Computed values

Mg$_8$AgSn$_2$ [C2/m, #12] by r²SCAN -> N(E$_F$) with SOC 0.32 per eV per atom
LaCuZnAs$_2$ [P3m1, #156] by r²SCAN -> mean Bader basin volume V$_{Bader}$ of La 21.8 Å^3, mean Bader basin volume V$_{Bader}$ of Cu 15.6 Å^3, mean Bader basin volume V$_{Bader}$ of Zn 15.0 Å^3, mean Bader basin volume V$_{Bader}$ of As 26.7 Å^3
CuCd$_2$InS$_4$ [I$\bar{4}$2m, #121] by r²SCAN -> elastic modulus c$_{11}$ 80.5 GPa, elastic modulus c$_{12}$ 57.5 GPa, elastic modulus c$_{13}$ 58.6 GPa, elastic modulus c$_{33}$ 85.7 GPa, elastic modulus c$_{44}$ 30.7 GPa, elastic modulus c$_{66}$ 31.9 GPa
I4mm Pb$_2$ZrTiO$_6$(100) [perovskite (110)] on an I$\bar{4}$2m Cu$_2$CdSiTe$_4$(110) substrate by r2SCAN+rVV10 with HSE06 band edges -> hole barrier from Pb$_2$ZrTiO$_6$ into Cu$_2$CdSiTe$_4$ -2.02 eV
Co2Cd2Ge [P-3m1] by r²SCAN -> density of states N(E) averaged over approximately E$_F$ ± 0.2 eV 0.715 states/eV per atom
copper iron sulfide (CuFeS$_2$) [I$\bar{4}$2d, #122] by r2SCAN and HSE06 -> position of the strongest infrared absorption band 361 cm⁻¹, integrated molar absorption coefficient of the strongest IR band 408 km/mol, total infrared absorption intensity 1312 km/mol, highest infrared-active longitudinal optical mode frequency 400 cm⁻¹
V$_5$Cr$_4$Au [P4/mmm, #123] by r²SCAN -> mean Bader basin volume V$_{Bader}$ of V 11.5 Å^3, mean Bader basin volume V$_{Bader}$ of Cr 14.0 Å^3, mean Bader basin volume V$_{Bader}$ of Au 20.7 Å^3
TiSbS$_4$ [P2/m, #10] by r2SCAN+rVV10 -> elastic modulus c$_{46}$ -3.0 GPa